First-principles data

Mg2CdZn2S5 in I-4m2, No. 119 by DFT-r2SCAN → S_vib(50 K) 35 J/(mol K), S_vib(100 K) 96 J/(mol K), S_vib(200 K) 209 J/(mol K), S_vib(298 K) 294 J/(mol K), S_vib(600 K) 458 J/(mol K), S_vib(1000 K) 584 J/(mol K)
NiPt6Au in P4/mmm, No. 123 by DFT-r2SCAN → energy above the convex hull 35 meV atom⁻¹, atomisation energy per atom 5.29 eV per atom, DOS at E_F 0.94 per eV per atom, band-structure Sommerfeld coefficient γ_band 17.68 mJ/(mol K²), density ρ 19.67 g/cm3, formation energy per atom including spin-orbit coupling -0.014 eV per atom